DFT results

monoclinic AlCuSSe(010) [Cc, no. 9] / r2SCAN / surface ionisation energy: 5.56 eV
triclinic CuO6Ta2 [P-1, no. 2], temperature: 600 K / r2SCAN / median group velocity vg of the heat carriers in the most thermally resistive direction: 1.5 km s⁻¹ / median relaxation time τ of the heat carriers in the most thermally resistive direction: 4.2 ps
trigonal Cl9Cr2LiTl3 [P-3m1, no. 164] / r²SCAN+U / average QTAIM atomic volume of Li: 3.6 Å3 / average QTAIM atomic volume of Tl: 30.0 Å3 / average QTAIM atomic volume of Cr: 10.0 Å3 / average QTAIM atomic volume of Cl: 27.3 Å3
orthorhombic Ge4SnTe5 [Immm, no. 71] / r²SCAN+rVV10 / DOS(EF): 0.007 per eV per atom
diamond cubic Si [Fd-3m], As on Si's site next to interstitial Cl / r2SCAN / pair binding energy for (As_Si-Cl_i)^2+ formed from As_Si^+ + Cl_i^+ (positive = bound): -0.31 eV
MnIr5Ga4 [P4/mmm] / r2SCAN / maximum integrated spin magnetization within an atomic sphere: 3.92 μ_B
wurtzite CSi(10-10) / HSE06, as a correction to r²SCAN+rVV10 / HSE06 ionization potential of the most stable surface: 6.14 eV / surface EA (HSE06): 2.98 eV [observed: CSi (4H, P63mc): surface electron affinity 3.8 eV (approximate value); CSi (phase not stated): surface ionisation energy 6.46 eV (p-type; sum of electron affinity and band gap)]
orthorhombic C2Nb4Si [Cmcm, no. 63] / r2SCAN / mean atomic volume: 13.6 Å3/atom
orthorhombic CuLaSe3Sr [Cmcm, no. 63] / HSE06 / theoretical direct gap Eg^dir: 2.29 eV / theoretical SOC-corrected band gap: 1.94 eV
tetragonal GaY2Zn7 [P-4m2, no. 115] / r2SCAN / interband contribution to ε2 at 3 eV: 13 / interband contribution to ε2 at 5 eV: 7.7
rhombohedral Al7GaO12 [R-3, no. 148] / r2SCAN / temperature coefficient of the conduction band edge at 300 K (fixed lattice): -0.28 meV/K / ZPR_c at fixed lattice constants: -281 meV / fixed-lattice ΔE_CBM(300 K): -317 meV
tetragonal Cu3O5Sn2 [P4/nmm, no. 129] / r²SCAN+rVV10 / theoretical bandgap energy: 0.06 eV
orthorhombic BaCaGe [Pnma, no. 62] / r2SCAN / F_vib including zero-point energy at 50 K: 20 meV atom⁻¹ / F_vib including zero-point energy at 100 K: 13 meV atom⁻¹ / F_vib including zero-point energy at 200 K: -15 meV atom⁻¹ / F_vib including zero-point energy at 298 K: -55 meV atom⁻¹ / F_vib including zero-point energy at 600 K: -220 meV atom⁻¹ / F_vib including zero-point energy at 1000 K: -500 meV atom⁻¹
tetragonal AlGaTi [I4_1/amd, no. 141] / r2SCAN / R at λ = 450 nm: 49 % / R at λ = 550 nm: 52 % / R at λ = 633 nm: 54 % / R at λ = 650 nm: 54 %
hexagonal NbS [P-6m2, no. 187], temperature: 600 K / r2SCAN (remark: metallic, and in good metals electrons carry most of the heat; by r2SCAN, their part is 40 W/(m K) at 300 K; the lattice part leaves out scattering by electrons, so may be too high) / κph: 13 W/m-K / isotopically pure lattice thermal conductivity: 13 W/m-K / lattice thermal conductivity κL for 100 nm grains: 8.7 W/m-K / lattice thermal diffusivity: 4.9 mm²/s / constant-volume volumetric heat capacity ρc_v: 2.56 MJ/(m³ K) / heat-capacity-weighted phonon–phonon linewidth in per cent of frequency: 1.5
I4/mmm Ba3In2O6(001) on Fm-3m CaSe(100), fit 2 / r²SCAN+rVV10 with HSE06 band edges / VBM of the film relative to the substrate: -1.51 eV / CBM of the film relative to the substrate: -2.24 eV